Simulation summary

| Formula | Space group | System | Functional | Remark | Result | observed |
|---|---|---|---|---|---|---|
| Cu1 La2 Pd3 | #25 | - | r2SCAN | - | CIELAB lightness L* 75; a* -3; colour coordinate b* -2; C* 3 | - |
| wurtzite AlN | P63mc | temperature: 300 | HSE06 | - | κ_L along the highest-κ_L direction (BTE, HSE06, 300 K) 343.38 W/m·K; HSE06-BTE average κ_lat at 300 K with no isotope scattering 333.08 W/m·K; four-phonon scattering fraction for heat-carrying phonons at 300 K (BTE, HSE06) 2.1 %; phonon MFP at 50% of cumulative κ_L at 300 K from the HSE06 Boltzmann transport equation 259.4 nm; a-axis lattice thermal conductivity at 300 K (BTE, HSE06) 343.38 W/m·K; lattice thermal conductivity along the b axis at 300 K from the Boltzmann transport equation with HSE06 343.38 W/m·K | thermal conductivity = 250 W/(m K) (ceramic) |
| Eu1 Nb2 O6 | #62 | - | r2SCAN | - | energy above the convex hull 0.0 meV/atom; atomisation energy per atom 6.70 eV/atom; mass density 6.20 g/cc | - |
| La2 O4 Se1 Si1 | #57 | fluorine dopant on a selenium site (F_{Se}), under the most favorable growth conditions for the defect | r2SCAN with HSE06 band edges | further charges may be stable | defect formation energy of the +1 charge state for E_F at the valence band edge -1.41 eV | - |
| MgCu2Se2 | P-3m1 | - | GAM | - | hole effective mass (harmonic mean over directions) 0.719 m₀; Hill shear modulus 24.70 GPa; aggregate Young's modulus Y (VRH) 63.89 GPa; elastic modulus C11 79.22 GPa; elastic modulus C12 39.29 GPa | - |
| Be2 Br6 Cs1 K1 | #8 | (100) biaxial strain, ε = -0.75% | PBEsol | - | softest optical mode frequency at q = 0 (negative if unstable) 13.00 cm⁻¹; one-third of the trace of the high-frequency dielectric tensor 3.001; isotropically averaged refractive index n(λ → ∞) 1.732 | - |
| La2YGe2 | P4/mbm | - | r2SCAN | - | La 5d partial density of states at the Fermi level per eV per La atom 0.18; La 4f partial density of states at the Fermi level per eV per La atom 0.051; Y 4d partial density of states at the Fermi level per eV per Y atom 0.37; Ge 4s partial density of states at the Fermi level per eV per Ge atom 0.002; Ge 4p partial density of states at the Fermi level per eV per Ge atom 0.19 | - |
| Cu2ZnSn0.75Ge0.25S4 | #82 | random substitutional alloy | HSE06 | - | calculated SOC-corrected band gap 1.42 eV; calculated bowing constant of the band gap 0.18 eV | - |
| B1 C1 | #225 | - | G0W0 from r2SCAN | - | G0W0 quasiparticle lifetime of electrons 2 eV above the Fermi level 8.0 fs; electron IMFP at 2 eV (G0W0) 5.7 nm; electron IMFP at 5 eV (G0W0) 4.7 nm; inelastic lifetime τ of 2 eV holes in the G0W0 approximation 10.6 fs; hole IMFP at 2 eV (G0W0) 15.2 nm | - |
| Pd1 Sr1 Zn2 | #166 | - | r2SCAN | - | imaginary part of the interband dielectric function at 3 eV 5.8; imaginary part of the interband dielectric function at 5 eV 3.6 | - |
| Co1 Mn1 Ru1 Sb1 | #216 | - | r2SCAN | - | volume dependence of the magnetic moment, ∂ln m/∂ln V 0.39; bulk modulus of elasticity 186 GPa | - |
| As2 Cu1 Hf1 | #129 | - | r2SCAN | - | ρλ product along the least favorable axis 44.1 ×10⁻¹⁶ Ω m² | - |
| Al1 C4 Ti3 | #221 | - | r2SCAN | - | mean Bader charge on titanium atoms 1.80 e; mean Bader charge on aluminum atoms 2.44 e; mean Bader charge on carbon atoms -1.96 e | - |
| Ag1 In1 Se4 Zn2 | #82 | light: sun, lifetime: 1, gap: HSE06, bands: semilocal | a photovoltaic cell's simulation (drift-diffusion, with HSE06's gap and AMSET on r2SCAN's bands) | - | power conversion efficiency (PCE) under sunlight 18.7 %; open-circuit photovoltage under sunlight 0.76 V; short-circuit responsivity under the solar spectrum 315 mA/W; solar cell fill factor in sunlight 78 % | - |
| Ag1 Se3 Sr1 Y1 | #63 | n-type conduction | HSE06+SOC | - | peak relaxation-time-normalized power factor at 300 K 4.2 ×10¹⁰ W/(m K² s); peak relaxation-time-normalized power factor at 600 K 13 ×10¹⁰ W/(m K² s); peak relaxation-time-normalized power factor at 900 K 24 ×10¹⁰ W/(m K² s) | - |
| Ca3 P4 Pd2 Zn2 | #164 | - | r2SCAN | - | G 42 GPa; modulus of elasticity 107 GPa | - |